First-principles data

Interstitial F in MnFe7 [I4/mmm] was studied in r²SCAN (remark: with a doubt in its output), where its F binding energy (one added atom) equals 0.85 eV. Within r2SCAN+rVV10, BaZr4Te8 [P-3m1] is found to have a bulk modulus B of 28 GPa. Within r²SCAN, Mg6Zn2Ga [Immm] is found to have a PDOS(E_F) of zinc 3d orbitals per eV per atom of Zn of 0.006, a PDOS(E_F) of gallium 4s orbitals per eV per atom of Ga of 0.064 and a PDOS(E_F) of gallium 4p orbitals per eV per atom of Ga of 0.43. Sc3RhB7 [Cmcm] was studied in r²SCAN, where its mean interband ε″ (800–2500 nm) equals 25. YCoZn4 [Pmma] was studied in r²SCAN, where its formation energy from the elements equals -0.21 eV per atom. Al8C3N4 [R-3m] was studied in HSE06+SOC, where its σ/τ (undoped, 300 K) equals 47 ×10¹⁸ per Ω m s, its σ/τ (undoped, 600 K) equals 47 ×10¹⁸ per Ω m s and its σ/τ (undoped, 900 K) equals 48 ×10¹⁸ per Ω m s. CB electrons in In2SnS [I-42d] was studied in r2SCAN+SOC (remark: The undoped crystal's own electrons and holes change the coefficient by 10 μV/K or more up to 10¹⁸ per cm³ at 300 K, up to 10¹⁸ at 600 K and up to 10¹⁹ at 900 K, and the second set's often at heavier doping and lower temperature too. Those values hang on the gap, and on giving electrons and holes the same relaxation time. r2SCAN can close a real gap. HSE06 gives these bands a gap of 0.25 eV), where its Seebeck coefficient (1e+18 cm⁻³ doping, 900 K) equals -70 μV K⁻¹ and its Seebeck coefficient (1e+19 cm⁻³ doping, 900 K) equals -79 μV K⁻¹. Within r²SCAN, Rh5PtZn6 [Cmmm] is found to have a bulk modulus B of 197 GPa. NaAgAlF6 [P42nm] was studied in r²SCAN, where its conduction-band density-of-states effective mass equals 25 m₀, its conduction-band effective DOS at 300 K equals 3.1e+21 per cm³, its energy offset of the next same-spin conduction band equals 0.00 eV, its valence-band density-of-states effective mass equals 35 m₀, its 300 K effective density of valence-band states N_V equals 5.2e+21 per cm³ and its splitting between the top valence band and the next same-spin band equals 0.00 eV. Tl12Ru12O41 [Imm2] was studied in r²SCAN, where its reaction energy for O2 evolution equals 1.34 eV per molecule and its weight fraction released as O2 in the first step equals 0.2 %. A statistically disordered mixed crystal of Sr0.255Pb0.745S [Fm-3m] was studied in r2SCAN+rVV10, where its average volume per atom equals 26.5 Å3/atom. Within r²SCAN, Sr4Pd3Ag [Pmm2] is found to have a product of resistivity and electron mean free path along the least favourable axis of 31.7 ×10⁻¹⁶ Ω m². Within r2SCAN+rVV10 shifted to the HSE06 gap, Na3Mn2PaTe6 [C2/m] is found to have a n(0) of 2.80, a clamped-ion dielectric permittivity ε(∞) of 7.85, a refractive index n (λ = 589 nm) of 4.01, an optical anisotropy Δn in the long-wavelength limit of 0.329, a birefringence at 589 nm of 1.534 and a direct optical absorption onset E_onset at 1 μm⁻¹ of 1.98 eV. Within r2SCAN+rVV10 shifted to the HSE06 gap, NaCu2PaCl8 [P-1] is found to have a n at 589 nm along the indicatrix axis 45° from the crystallographic c axis of 0.72, a refractive index for 589 nm light polarised at an angle of 36° to the b-axis of 1.88 and a real part of the refractive index at 589 nm with the electric field 49° off the a axis of 1.89. Within PBEsol, Sc2S2Te [Immm] ((001) plane strained biaxially by +3%) is found to have an average volume per atom of 25.0 Å3/atom. Within r2SCAN+SOC, ordered In0.75Al0.25P [P-43m] is found to have an intrinsic electron or hole concentration at 900 K of 1.2e+15 per cm³. Within r²SCAN, Y3Mg3IrCuAg [P-6] (remark: metallic, and in good metals electrons carry most of the heat) is found to have a bulk modulus divided by modulus of rigidity of 2.96, a compressional wave velocity of 4.04 km s⁻¹, a transverse elastic wave velocity v_t of 1.95 km s⁻¹, an average sound speed v_avg of 2.19 km s⁻¹, a Debye temperature of 233 K and an amorphous limit of the lattice thermal conductivity of 0.56 W/(m·K). Cs2BrF [P4/nmm] was studied in r2SCAN+rVV10, where its effective mass of conduction electrons within the a–b plane equals 0.41 m₀ and its electron mass parallel to the c-axis equals 0.58 m₀. CB electrons in PdSiSe3 [C2/m] was studied in HSE06+SOC, where its Seebeck coefficient (1e+18 cm⁻³ doping, 300 K) equals -461 μV K⁻¹, its Seebeck coefficient (1e+19 cm⁻³ doping, 300 K) equals -268 μV K⁻¹, its Seebeck coefficient (1e+20 cm⁻³ doping, 300 K) equals -108 μV K⁻¹ and its Seebeck coefficient (1e+21 cm⁻³ doping, 300 K) equals -37 μV K⁻¹. Within r2SCAN+rVV10, the Ni3Se2(10-11)/CoSi(110) interface is found to have a work per unit area to separate the interface into two free surfaces of 1.85 J m-2, a shortest interatomic distance across the interface of 2.26 angstrom and a contact potential of -0.48 eV. Within r2SCAN+SOC, Ba2SiTe2Se2 [P21/m] is found to have a valence-band spin splitting of 0.00 meV, a coefficient α of the SOC-induced valence-band spin splitting of 0.00 eV Å, a spin splitting of the conduction band of 0.00 meV and a conduction-band spin-splitting constant α of 0.00 eV Å. Ca2YMgSe4 [P2/m] was studied in r²SCAN, where its elastic modulus c11 equals 110 GPa, its elastic modulus c12 equals 34.3 GPa, its elastic modulus c13 equals 41.3 GPa, its elastic modulus c22 equals 112 GPa, its elastic modulus c23 equals 41.6 GPa and its elastic modulus c33 equals 101 GPa. ordered Mg0.5Zn0.5Se [Pmn21] (at 300 kelvin) was studied in r2SCAN+rVV10, where its 50% quantile of the κ_L-weighted phonon frequency distribution for a 100 nm grain size equals 61 1/cm and its 90% quantile of the κ_L-weighted phonon frequency distribution for a 100 nm grain size equals 115 1/cm. P-type carriers in CaRhF5 [C2/c] was studied in HSE06+SOC (remark: The holes are so heavy that they may hop rather than move in bands, which the calculation assumes), where its Seebeck coefficient (1e+18 cm⁻³ doping, 900 K) equals 840 μV K⁻¹, its Seebeck coefficient (1e+19 cm⁻³ doping, 900 K) equals 642 μV K⁻¹, its Seebeck coefficient (1e+20 cm⁻³ doping, 900 K) equals 443 μV K⁻¹ and its Seebeck coefficient (1e+21 cm⁻³ doping, 900 K) equals 244 μV K⁻¹. Rh2In5 [C2/m] was studied in r²SCAN, where its formation energy from the elements equals -0.36 eV per atom. Within r2SCAN+rVV10, Pm-3m KMnF3(100) on I4/mmm Sr2ZnN2(001) is found to have a work per unit area to separate the interface into two free surfaces of 1.41 J m-2, a shortest interatomic distance across the interface of 2.07 angstrom and an interface dipole of 2.20 eV. Within r²SCAN, SrPd2Ge [P63/mmc] is found to have a V_zz at the Sr nucleus of -7.30 ×10²¹ V/m², a η of the EFG at Sr of 0.00, a Sr quadrupolar coupling constant C_Q (absolute value) of 53.9 MHz, a highest-frequency Sr NQR line of 8.98 MHz, a V_zz at the Pd nucleus of 8.76 ×10²¹ V/m² and a η of the EFG at Pd of 0.00. KSmMgCl6 [P-31c] was studied in HSE06 (remark: 4f levels left out), where its calculated minimum vertical gap between the valence and conduction bands equals 6.49 eV. Within r²SCAN, K2Pd3NpS6 [Fmmm] is found to have a Pd–S nearest-neighbor distance of 2.35 angstrom, a Np–S nearest-neighbor distance of 2.71 angstrom and a K–S nearest-neighbor distance of 3.21 angstrom. Within r2SCAN+rVV10, FrICl6 [R-3m] is found to have an electron effective mass m* of 1.20 m₀. Within r²SCAN, Hf5Ga3 [I4/mcm] is found to have a bulk modulus B of 125 GPa. Within r²SCAN, Hg2Mo2O7 [P-1] (at 300 kelvin) is found to have a κ_L along a of 2.7 W/(m·K), a LTC along the b-axis of 1.8 W/(m·K) and a lattice part of the thermal conductivity along c of 2.5 W/(m·K).